Q: What does BEEF-vdW give for Zr2Al (No. 139)?
A: The cell volume is 124.9 Å³ and the number of atoms in the cell is 6.

Task: estimate the PET-OMat-S (machine-learned potential) result for LaYAgZn (No. 216).
Answer: cell volume V (Z = 4) 410.9 Å³

Q: What does r²SCAN give for RhPt5 (P4/mmm)?
A: The unit-cell volume is 90.17 Å³, the number of atoms in the cell is 6 and the volume per atom is 15.03 Å³.

Task: estimate the HSE06 result for Sr3Pt3As2 (No. 166).
Answer: volume of the unit cell (hexagonal axes, 24 atoms) 547.9 Å³ and volume per atom 22.83 Å³

Task: estimate the HSE06 result for CaB2C2 (No. 140).
Answer: unit cell volume 212.0 Å³ and number of formula units Z 4

Q: What does r²SCANh give for 2-manganese tetraphosphide (No. 2)?
A: The cell volume V (10 atoms) is 143.6 Å³.

Task: estimate the r²SCAN result for Sm5Pt2Sb (No. 140).
Answer: cell volume V 864.0 Å³ and number of formula units Z 4

Task: estimate the HSE06 result for GeO2 (I41/amd).
Answer: unit-cell volume 123.7 Å³, number of formula units Z 4 and volume per atom 10.31 Å³

Task: estimate the OFR2 result for CaAl2La (No. 225).
Answer: conventional cell volume 414.7 Å³ and number of formula units Z 4

Q: What does r²SCAN give for KCu3Se2 (No. 160)?
A: The unit cell volume (hexagonal axes) is 360.7 Å³, the number of atoms in the cell is 18 and the volume per atom is 20.04 Å³.

Q: What does GGA-PBEsol give for LiZn3SbO6 (R-3c)?
A: The cell volume V (hexagonal axes, 66 atoms) is 768.4 Å³.

Task: estimate the r²SCAN result for Hg2SiGePAs3 (P1).
Answer: unit cell volume 191.5 Å³ and number of formula units Z 1

Task: estimate the r²SCAN result for CrB-type LaGa.
Answer: unit cell volume 224.4 Å³ and number of atoms in the cell 8

Task: estimate the r²SCAN result for La2Cu4AuSi3 (P-4m2).
Answer: volume of the unit cell (10 atoms) 176.7 Å³

Q: What does PET-MAD-S 1.6 (machine-learned potential) give for Hf2Ge (No. 140)?
A: The unit cell volume (Z = 4) is 229.3 Å³.

Task: estimate the r²SCAN result for BaGdCl5 (No. 15).
Answer: unit-cell volume (Z = 4) 732.5 Å³ and volume per atom 26.16 Å³